Simulation summary

| crystal | space group | system | functional | interfacial work of adhesion to (001)-oriented copper, with both relaxation and energies from an ML potential rather than DFT [J/m²] | wetting ratio with Cu(001) from a machine-learned potential (structure relaxed with that potential, not with DFT) |
|---|---|---|---|---|---|
| Ti$_6$IrGa | Pm$\bar{3}$, #200 | partner: Cu(001) | a learned potential, on a structure that it relaxed and DFT didn't | 3.48 | 0.92 |